{"formula": "AlGaSe3", "sg": "C2/m", "xc": "DFT-r2SCAN", "cell volume (20 atoms) [Å³]": 447.3, "volume per atom [Å³]": 22.36}
{"formula": "VO2", "sg": "Pmc2_1", "xc": "DFT-PBE", "remark": "not the ground state", "unit cell volume (Z = 4) [Å³]": 131.6}
{"formula": "ZnMg3O4", "sg": "Cmmm", "xc": "DFT-HSE06", "conventional cell volume [Å³]": 150.4, "number of formula units Z": 2, "volume per atom [Å³]": 9.400}
{"formula": "GaAu3Ca2", "sg": "Pmm2", "xc": "DFT-r2SCAN", "volume of the conventional unit cell [Å³]": 133.3, "number of formula units Z": 1, "volume per atom [Å³]": 22.22}